## FeRhF6 [P-31c]
r2SCAN+U results
computed direct gap Eg^dir: 1.65 eV

## ordered Cd0.75Zn0.25S [I-42m]
HSE results
computed direct gap Eg^dir: 2.32 eV